Calculated properties

crystal  space group  theory  states at the Fermi level [per eV per atom]
Co2Ca2Ge2C  C2/m  DFT (r2SCAN)  0.43
Au5Ag4Pt2  C2/m  DFT (r2SCAN)  0.33
Ag3PdCa4  Pmm2  DFT (r2SCAN)  0.45
Zn3Sm  Pnma  DFT (r2SCAN)  0.48